DFT (r2SCAN) gives ILaSe [Pmmn] a formation enthalpy of -2.07 eV atom⁻¹.
DFT (r2SCAN) predicts that AgAuPtZn [P4mm] has a volume-specific absorption cross-section σ_abs/V of a small sphere in H₂O (400–700 nm) of 24 μm²/μm³ and a volume-specific absorption cross-section σ_abs/V of a small sphere in H₂O (700–1350 nm) of 3.3 μm²/μm³.